Calculated properties

MnAu(110) surface in P4/mmm, No. 123, outermost layer MnAu, subsurface MnAu; r²SCAN; surface energy 1.17 J m⁻²
half-Heusler TiPtGe in F-43m, No. 216; r²SCAN; hull distance 0.0 meV atom⁻¹; cohesive energy per atom 5.72 eV atom⁻¹; volumetric mass density 9.97 g/cc; E_form (SOC) -0.973 eV atom⁻¹
hexagonal Zr(0001)/trigonal Sc2C(0001) junction; r²SCAN+rVV10; interface separation energy 3.07 J m⁻²; shortest nearest-neighbor distance across the interface 3.39 Å; contact potential across the interface 0.106 eV
Ta2CoRu5 in I4/mmm, No. 139, external pressure of 1.5 GPa; OFR2; average DOS within approximately ±0.2 eV of the Fermi level 1.083 states/eV per atom
Ta2NbO7F in Cmmm, No. 65; r²SCAN; hull distance 11 meV atom⁻¹; cohesive energy per atom 7.01 eV atom⁻¹; volumetric mass density 7.33 g/cc; E_form (SOC) -3.082 eV atom⁻¹
tetragonal Ti5Si4(101)/rhombohedral AlF3(01-12) junction; r²SCAN+rVV10 (remark: this method failed a lab check: work of separation); interface separation energy 1.14 J m⁻²
GaAlP2 in I-42d, No. 122, absolute temperature 600 K; r²SCAN; size of cubic forces relative to harmonic forces in per cent for classical thermal motion 22; percentage contribution of four-phonon processes to the scattering of heat-carrying phonons 12; 100 × κC/(κP + κC) 1
anatase TiO2 in I41/amd, F on O's site next to Nb on Ti's site; r²SCAN; energy of the lowest-lying structure found with net charge +2 and pair distance 3.87 Å, referenced to the closest pair -0.14 eV; energy of the lowest-lying structure found with net charge +2 and pair distance 4.24 Å, referenced to the closest pair -0.15 eV; energy of the lowest-lying structure found with net charge +2 and pair distance 4.27 Å, referenced to the closest pair -0.15 eV
La6Al2GeS14 in P3, No. 143; r²SCAN; volume 23.7 Å³/atom
SnSb2Te4 in Cmcm; r²SCAN+rVV10; 5s-projected electron count per Sn site in the occupied bands 1.9; centre of gravity of the occupied Sn 5s states with respect to the Fermi energy -6.30 eV; 5p-projected electron count per Sn site in the occupied bands 1.9; 5s-projected electron count per Sb site in the occupied bands 1.9; centre of gravity of the occupied Sb 5s states with respect to the Fermi energy -9.00 eV; 5p-projected electron count per Sb site in the occupied bands 2.7
Y4AuTe3 in Cmmm, No. 65; r²SCAN+rVV10; elastic tensor component C44 16.5 GPa; elastic tensor component C55 59.6 GPa; elastic tensor component C66 20.8 GPa
Ca2TiO4 in I4/mmm; r²SCAN shifted to the HSE06 gap; ordinary index no at 589 nm (E ⊥ c) 2.11; RI at 589 nm (along c) 2.15
Ir3W/amorphous ZrO2 interface; r²SCAN (remark: a learned potential made the glass); work function of the metal surface exposed by separating the interface 4.881 eV; unrelaxed work of separation 2.237 J m⁻²
HfVSi2O7 in C2; r²SCAN+U and HSE06; elastic tensor component C46 19.9 GPa
MnAlSi in P4/nmm, No. 129; r²SCAN; volume 13.9 Å³/atom
La4Pt7 in C222, No. 21; r²SCAN; electronic density of states at the Fermi level N(EF) 0.53 per eV per atom